Calculated properties

Calculations on BaO3Sn2 in C2/c, monoclinic with r2SCAN with HSE06 band edges yield a p type limit above valence band of -0.16 eV.
Calculations on the C_Bi defect in Bi4Hf3Ni4 in I-42m, tetragonal (atomic position 4e: 0, 0, 0.27) with r2SCAN with HSE06 band edges yield a unpaired electrons (charge +1) of 0.00 and a unpaired electrons (charge 0) of 1.
With HSE, we obtain for C15 LaCo2 in Fd-3m (remark: without LO-TO splitting) a top optical phonon of 223 cm-1.
With r2SCAN+rVV10 shifted to the HSE06 gap, we obtain for AcTeCl in Pnma a refractive index at 589 nm (along a) of 2.72, a refractive index at 589 nm (along b) of 2.71 and a refractive index at 589 nm (along c) of 2.59.
Calculations on AlHf3N2 in P6_3/mmc, hexagonal with r²SCAN yield a calculated band gap of 0.00 eV.
With r²SCAN, we obtain for Mg4Pd3Pt in R-3m (remark: elastically unstable) a density of 8.13 g/cm³.
With r²SCAN, we obtain for Al2Sn4Y3 in C2/m, monoclinic a states at the Fermi level of 0.36 per eV per atom.
With r2SCAN+SOC, we obtain for p-type carriers in CdCu2SSe3Sn in Cm, monoclinic (remark: The undoped crystal's own electrons and holes change the coefficient by 10 μV/K or more up to 10¹⁹ per cm³ at 300 K, up to 10²⁰ at 600 K and up to 10²⁰ at 900 K, and the second set's often at heavier doping and lower temperature too. Those values, of which some even have their sign reversed, hang on the gap, and on giving electrons and holes the same relaxation time. r2SCAN usually makes a gap too narrow. HSE06 gives these bands a gap of 0.71 eV) a Seebeck coefficient at 600 K (doping 1e+18 per cm³) of -58 μV/K, a Seebeck coefficient at 600 K (doping 1e+19 per cm³) of 50 μV/K, a Seebeck coefficient at 600 K (doping 1e+20 per cm³) of 261 μV/K and a Seebeck coefficient at 600 K (doping 1e+21 per cm³) of 120 μV/K.